Simulation summary

We ran r2SCAN+rVV10 on Br2HfI2 [P2/c, No. 13] and found that its electron mass (along c) is 1.5 m_e, its electron mass (normal to the bc plane) is 5.5 m_e and its electron mass (along b) is 8.4 m_e.

We ran DFT-r2SCAN on the V 2p core level of rock-salt VN [Fm-3m] (reference: vanadium, in space group 229) and found that its binding energy from the Fermi level is 512.58 eV, its binding energy shift is 0.48 eV, its initial state part of the shift is 1.08 eV and its screening part of the shift is -0.60 eV.

When BrF3Th [Pnma, No. 62] is calculated with DFT-r2SCAN, the electron mass (along b) is 3.3 m_e, the electron mass (along a) is 6.4 m_e and the electron mass (along c) is 17 m_e.

When Gd incorporated on the Na sublattice in NaO8Ta3 [Ibam, No. 72] (in the growth that favours it most) is calculated with r2SCAN with HSE06 band edges (remark: further charges may be stable), the formation energy with Fermi level at valence band top (charge +2) is -7.41 eV and the formation energy with Fermi level at valence band top (charge +1) is -3.22 eV.

We ran r2SCAN+U on ZnFeSiO4 [Cmcm] and found that its bulk modulus is 158 GPa.

When O [Cmcm, No. 63] (at 1.5 GPa) is calculated with DFT (LDA), the lowest optical phonon at the zone centre (negative if imaginary) is 139.6 cm⁻¹.

When C11H8O3 [P-1] is calculated with r2SCAN+rVV10, the mean electron mass is 3.90 m_e.

We ran r2SCAN+rVV10 on P63/mmc LaSeF(10-10) on Pnma CsPbBr3(010) and found that its work of separation is 0.505 J/m², its shortest distance across is 2.35 Å and its interface dipole is -1.35 eV.

When Se4SnY2 [Fd-3m, No. 227] is calculated with r2SCAN+rVV10, the mean Bader basin volume (Y) is 15.4 Å³, the mean Bader basin volume (Sn) is 30.1 Å³ and the mean Bader basin volume (Se) is 38.4 Å³.

We ran r2SCAN+SOC on In3V2 [C2/m, No. 12] and found that its density of states within about 0.2 eV of the Fermi level is 0.516 states/eV per atom.

We ran DFT-PBEsol on La2MgY [P4mm, No. 99] and found that its lowest optical phonon at the zone centre (negative if imaginary) is 66.42 cm⁻¹.

When Pr4NS3Cl3 [P63mc] is calculated with DFT-r2SCAN, the strongest Raman line is 247 cm-1, the strongest Raman line percent of area is 13, the strongest Raman line efficiency is 170 ×10⁻⁹ per cm per sr, the total Raman efficiency is 1400 ×10⁻⁹ per cm per sr and the mean electronic permittivity is 5.28.

When Hf3NNi [Cmcm, No. 63] is calculated with DFT-HSE06 (remark: without LO-TO splitting), the top optical phonon is 520 cm-1.

When AlCuGeS4 [I-4, No. 82] is calculated with DFT-HSE06, the calculated least direct gap is 3.08 eV.

We ran DFT-PBEsol on HgI4Li2 [P-42m, No. 111] and found that its long-wavelength refractive index (mean over directions) is 2.129.

We ran DFT-r2SCAN on LaMg5Rh6 [Cmmm, No. 65] and found that its nearest neighbours (Mg–Rh) is 2.66 Å and its nearest neighbours (La–Rh) is 2.80 Å.